Q: What does HSE06 give for β-RuP4 in P-1?
A: The calculated least direct gap is 2.13 eV and the calculated band gap with spin-orbit coupling is 1.92 eV.
When it is measured, the band gap is 0.64 eV (h, triclinic, powder, 400 to 550 K, thermal gap, twice the resistivity activation energy, resistivity vs temperature).